Simulation summary

## Ti7InN2 (Fm-3m)
SevenNet-0 (machine-learned potential) results
cell volume V (Z = 4): 590.8 Å³
volume per atom: 14.77 Å³

## In12C2P3N (P1)
PET-MAD-S 1.6 (machine-learned potential) results
cell volume V: 373.9 Å³
number of atoms in the cell: 18
volume per atom: 20.77 Å³

## AlSb (F-43m)
GGA-PBE results
volume of the conventional unit cell (Z = 4): 240.4 Å³
volume per atom: 30.05 Å³

## TiGeSi2N4O2 (P1)
AM05 results
unit cell volume (10 atoms): 136.2 Å³
volume per atom: 13.62 Å³

## CsKLi2ZrSe4 (P2)
PET-OMAD-S (machine-learned potential) results
unit cell volume: 267.0 Å³
number of formula units Z: 1

## SrAu2Te2 (P-3m1)
DFT-LDA results
conventional cell volume (Z = 1): 138.4 Å³

## Ti6Sn5 (P63/mmc)
r²SCAN results
unit-cell volume: 423.7 Å³
number of formula units Z: 2

## Hf2Zr4B3C (C2)
PET-OMAD-S (machine-learned potential) results
unit cell volume (20 atoms): 325.9 Å³

## CuMoO4-III (P-1)
r²SCAN+U results
cell volume V: 133.9 Å³
number of formula units Z: 2
volume per atom: 11.16 Å³

## Ca2AlCrF10 (P-1)
r²SCAN results
volume of the conventional unit cell (Z = 1): 190.1 Å³
volume per atom: 13.58 Å³

## RuGa2 (Fddd)
GGA-PBE results
unit cell volume (Z = 8): 346.6 Å³

## WAl2 (Cmcm)
MACE-MPA-0 (machine-learned potential) results
unit cell volume: 174.6 Å³
number of formula units Z: 4

## Co3Cu3Sb2 (P4mm)
GGA-PBEsol results
cell volume: 104.7 Å³
number of formula units Z: 1
volume per atom: 13.09 Å³

## La4Y2O9 (C2/m)
MACE-MPA-0 (machine-learned potential) results
unit cell volume: 471.4 Å³
number of atoms in the cell: 30
volume per atom: 15.71 Å³

## Ba2Cu5Si4 (C2/m)
r²SCAN results
unit cell volume (Z = 2): 433.2 Å³
volume per atom: 19.69 Å³

## C10H8N2 (P2_1/c)
rVV10 results
volume of the unit cell (40 atoms): 403.3 Å³

## Pt3Ge (I4/mcm)
r²SCAN results
volume of the unit cell: 244.3 Å³
number of formula units Z: 4

## LuMn6Se8 (Fm-3m)
r²SCAN results
remark: not the ground state
unit cell volume (60 atoms): 1852 Å³
volume per atom: 30.86 Å³

## Y6RuSe5 (C2/m)
HSE results
cell volume V (Z = 2): 591.8 Å³
volume per atom: 24.66 Å³

## SrY5Bi6 (C2/m)
r²SCAN+rVV10 results
volume of the unit cell: 773.3 Å³
number of formula units Z: 2

## wurtzite InSb
PET-MAD-S 1.6+D3(BJ) (machine-learned potential) results
volume of the conventional unit cell: 137.6 Å³
number of formula units Z: 2

## Fe2Pt3Pd7 (C2/m)
HSE12s results
unit cell volume (24 atoms): 352.5 Å³

## MgCuSSe (R3m)
r²SCAN+SOC results
unit cell volume (hexagonal axes): 516.3 Å³
number of atoms in the cell: 24

## CuCo4Rh2Te12 (C2/m)
r²SCAN+rVV10 results
volume of the unit cell: 845.9 Å³
number of atoms in the cell: 38